1. CdH6IrK [F-43m, #216]: DFT (r2SCAN) cell volume (Z = 4) 420.5 Å³
2. BaO6PbSn2 [Fm-3m, #225]: DFT-PBEsol cell volume (40 atoms) 553.5 Å³
3. Rb4S5W [P2_1/m, #11]: DFT (r2SCAN) cell volume 712.6 Å³, number of atoms in the cell 20
4. Co7Rh [C2/m, #12]: DFT-PBEsol cell volume (Z = 2) 174.4 Å³, volume per atom 10.90 Å³
5. SSb2Se2 [Pnma, #62]: r²SCAN+rVV10 cell volume 527.0 Å³, number of atoms in the cell 20
6. PtWO4 [P-1]: r²SCAN+U cell volume 154.3 Å³, number of atoms in the cell 12
7. ClH2LiO [Pmma, #51]: WC cell volume 111.1 Å³, number of atoms in the cell 10
8. orthorhombic CrVO4 [Cmcm]: PET-OMat-S+D3(BJ) (machine-learned potential) (remark: not the ground state) cell volume (24 atoms) 286.3 Å³
9. FeLi3N2 [Pmna, #53]: DFT (r2SCAN) cell volume (24 atoms) 219.4 Å³, volume per atom 9.140 Å³
10. I4Tl2Zn [I-42m, #121]: r²SCAN+rVV10 cell volume (14 atoms) 518.0 Å³
11. Li7TaO6 [R3]: PET-OMAD-S (machine-learned potential) cell volume (hexagonal axes, Z = 3) 384.5 Å³, volume per atom 9.156 Å³
12. CuGaSe3Zr [Cmcm, #63]: PET-OMAD-S (machine-learned potential) cell volume 498.5 Å³, number of formula units Z 4
13. NbO8Ru2Ti [P2/m, #10]: DFT-PBEsol cell volume (Z = 1) 128.9 Å³
14. NdFeSi3 [I4mm]: PBEsol+U cell volume (10 atoms) 161.8 Å³
15. Gd2MgO6Zr [R3, #146]: hybrid DFT (HSE06) cell volume (hexagonal axes, 30 atoms) 389.4 Å³
16. HfMnCoAl [P4/nmm]: DFT (r2SCAN) cell volume (8 atoms) 116.7 Å³